DFT results

Compound  Space group  System  Functional  Remark  Result
Zr2AgCd  P4mm  -  DFT (r2SCAN)  -  phonon-limited resistivity at 300 K 23 μΩ cm
Rb3GdMgHfO6  C2  -  r²SCAN+U, at the ground state's structure  -  estimated depth of Ce³⁺'s 5d level below the conduction band 0.42 eV
Hg5In4Cl4  C2/m  -  r²SCAN+rVV10  -  states at the Fermi level per eV per atom of its element (Hg 5d) 0.004; states at the Fermi level per eV per atom of its element (In 5s) 0.094; states at the Fermi level per eV per atom of its element (In 5p) 0.13; states at the Fermi level per eV per atom of its element (Cl 3p) 0.048
K2NiF4-type barium orthostannate  -  -  PBEsol0  -  calculated smallest direct gap 5.744 eV
monoclinic CaGe2O5  -  P at the O position (site 1 of 3), substitution level 1/20  hybrid DFT (HSE06)  -  calculated widest gap near the Fermi level 2.201 eV; calculated gap between filled and empty levels 2.201 eV; net spin moment of the cell 1 μB; largest spin moment on one atom 0.464 μB
(1 1 0) CrTaC2 surface  P4/mmm  8.6 Å thin film  HISS  -  calculated band gap 0.0 eV
RaPu(PO4)2  C2/c  -  r²SCAN+U  -  energy of formation -3.1 eV/atom
Sc2ZnAl  P4/mmm  (110) plane strained biaxially by +2%  hybrid DFT (HSE06)  -  lowest optical phonon at the zone centre (negative if imaginary) 147.7 cm⁻¹
Pb3O4  P42/mbc  holes  r²SCAN with spin–orbit coupling  -  Seebeck coefficient at 900 K (doping 1e+18 per cm³) 756 μV/K; Seebeck coefficient at 900 K (doping 1e+19 per cm³) 560 μV/K; Seebeck coefficient at 900 K (doping 1e+20 per cm³) 361 μV/K; Seebeck coefficient at 900 K (doping 1e+21 per cm³) 162 μV/K
(1 0 0) ThPtSn surface  F-43m  top layer Pt, then ThSn, from the bulk band edges  DFT (r2SCAN)  -  surface ionization energy 4.6 eV
Sr4Bi3  I-43d  -  DFT (r2SCAN)  -  root mean square Fermi speed 0.23 ×10⁶ m/s; coupling weighted logarithmic mean phonon energy 6.8 meV; coupling weighted root mean square phonon energy 8.6 meV; lambda times mean square phonon energy 34 meV²; phonon energy below which half of lambda lies 6.6 meV; highest phonon energy 15 meV
amorphous Ge16In12Se72  -  -  r²SCAN+rVV10  a learned potential made the glass; this method failed its lab check; its conductivities tend to be low  Allen-Feldman thermal conductivity at 300 K 0.141 W/(m K); thermal diffusivity at 300 K 0.107 mm²/s
A15 V3Pd  -  -  AM05  -  density of states within about 0.2 eV of the Fermi level 1.623 states/eV per atom
ordered ZnGe0.5Si0.5As2  I-4  -  r²SCAN with spin–orbit coupling  The undoped crystal's own electrons and holes change the coefficient by 10 μV/K or more up to 10¹⁸ per cm³ at 900 K, and the second set's often at heavier doping and lower temperature too. Those values hang on the gap, and on giving electrons and holes the same relaxation time. r2SCAN usually makes a gap too narrow. HSE06 gives these bands a gap of 1.34 eV  undoped Seebeck coefficient (a, 600 K) -294 μV/K; undoped Seebeck coefficient (a, 900 K) -183 μV/K; undoped Seebeck coefficient (c, 600 K) -267 μV/K; undoped Seebeck coefficient (c, 900 K) -146 μV/K
GaAl3N3As  P3m1  -  DFT (PBEsol)  -  lowest optical phonon at the zone centre (negative if imaginary) 57.41 cm⁻¹
molybdenum(VI) oxide  P63  -  DFT (r2SCAN)  -  highest polar longitudinal frequency 939 cm-1